First-principles data

We ran SevenNet-0 (machine-learned potential) on Cd$_2$YAsO$_6$ in R3 and found that its unit cell volume (hexagonal axes, 30 atoms) is 378.7 Å³.